Computed values

Task: estimate the PBE+D3(BJ) result for a 2D sheet of rhombohedral S1 Sb2 Se1 Te1 (R3m) (2 layers thick).
Answer: cleavage energy 0.42 J/m²

Task: estimate the SevenNet-l3i5+D3(BJ) (machine-learned potential) result for a 2D sheet of monoclinic Ga3 S2 Se1 (C2/m) (2 layers thick).
Answer: cleavage energy 0.31 J/m²

Task: estimate the vdW-DF2 result for a 2D sheet of graphite (C) (P63/mmc) (2 layers thick).
Answer: cleavage energy 0.43 J/m²

Task: estimate the PET-OMat-S+D3(BJ) (machine-learned potential) result for a sheet of WMoTe4 (C2/m) (1 layer).
Answer: cleavage energy 0.58 J/m²

Q: What does PBE+D3(BJ) give for a sheet of alpha-SnO (P4/nmm) (3 layers)?
A: The cleavage energy is 0.58 J/m².

Q: What does r2SCAN+rVV10 give for a 2D sheet of rhombohedral Ge1 Sb2 Te4 (R3m) (number of layers: 1)?
A: The cleavage energy is 0.34 J/m².

Task: estimate the PBE+D3(BJ) result for a sheet of SnSSe (P63mc) (4 layers).
Answer: cleavage energy 0.36 J/m²

Task: estimate the PBEsol+D3 result for a 2D sheet of rhombohedral Br6 Ge1 Zn1 (R3) (2 layers thick).
Answer: cleavage energy 0.28 J/m²